DFT results

With r2SCAN meta-GGA, we obtain for LaCuOTe (P4/nmm) a net magnetic moment of 0.00 μB per formula unit. With r2SCAN meta-GGA, we obtain for SrCaSn4 (P-3m1) a total spin moment of 0.00 μB/formula unit. Calculations on ScMg3Si4 (Pmm2) with r2SCAN meta-GGA yield a total spin moment per formula unit of 0.00 μB. With HSE06+D3, we obtain for Th3Si2 (P4/mbm) a net magnetic moment of 0.00 μB per formula unit. Calculations on Ag2ZnSnTe3Se (Cm) with r2SCAN+rVV10 yield a magnetic moment of 0.00 μB per formula unit. With r2SCAN+U+rVV10, we obtain for RbCrF4 (P4/mbm) a magnetic moment of 0.00 μB per formula unit. With MS2, we obtain for haydeeite (Cu3Mg(OH)6Cl2) a magnetic moment of 3.00 μB/formula unit. Calculations on Fe2CoNi (P2/m) with DFT (PBEsol) yield a total magnetic moment of 7.46 μB/formula unit. Calculations on NaInTe (Pnma) with r2SCAN meta-GGA yield a total spin moment per formula unit of 0.00 μB. With r2SCAN+rVV10, we obtain for Tl3RhF6 (Fm-3m) a total magnetization per formula unit of 0.00 μ_B. Calculations on GdZnAlGe2 (P3m1) with r2SCAN meta-GGA (remark: the magnetic order is undecided) yield a magnetic moment of 7.02 μB/formula unit. With DFT (PBEsol), we obtain for L10 PdMn (P4/mmm) (remark: not the ground state) a total spin moment per formula unit of 4.39 μB.